Computed values

At the r²SCAN level, barium vanadium oxide (Ba8V7O22) (R-3m, #166) shows an E_f of -3.04 eV atom⁻¹.
At the r²SCAN level, Bi6TiO8(PO4)2 (C2, #5) shows a V_zz at the Ti nucleus of -12.2 ×10²¹ V/m², a Ti quadrupolar asymmetry parameter η_Q of 0.12, an abs(C_Q) for Ti of 72.8 MHz, a highest-frequency Ti NQR line of 15.6 MHz, a V_zz at the P nucleus of -3.96 ×10²¹ V/m² and a P quadrupolar asymmetry parameter η_Q of 0.90.
At the PBE0 level, the Si_Zn–Si_Zn pair in zinc oxide (ZnO) (remark: Si_Zn–Si_Zn(+4) may not be converged) shows a pair binding energy ((Si_Zn–Si_Zn)^4+ from Si_Zn^2+ + Si_Zn^2+, positive means attraction) of -2.23 eV.
At the r²SCAN+U level, Li2NpMo2O10 (P-1) shows a fully spin-polarised energy range at the top of the valence band of 0.31 eV and an energy separation between the spin-up and spin-down conduction band minima of 0.41 eV.